DFT results

r2SCAN+rVV10, harmonic, at constant volume run on germanium disulfide (GeS2) in P6_3mc, hexagonal, element: Ge finished: harmonic heat capacity CV at 298 K (r2SCAN) = 66.6 J/(mol K); vs lab value: GeS2 (phase not stated): heat capacity = 15.702 cal/(mol K) (298 K)
PBEsol+DMFT run on Mo6PbSn in Pm-3, cubic finished: Sommerfeld parameter γ = 11.904 mJ/(mol K²)
r2SCAN+U run on Na4ZnCr3O8 in R-3m finished: energy above the convex hull = 37 meV atom⁻¹, density of states at the Fermi energy = 0.34 per eV per atom, γ_band = 12.8 mJ/(mol K²), D_calc = 4.47 g cm⁻³
DFT (r2SCAN) run on CaPdYZn in Amm2, orthorhombic finished: energy above the convex hull = 48 meV atom⁻¹, cohesive energy Ec = 3.50 eV atom⁻¹, density of states at the Fermi energy = 0.65 per eV per atom, γ_band = 6.12 mJ/(mol K²), D_calc = 5.28 g cm⁻³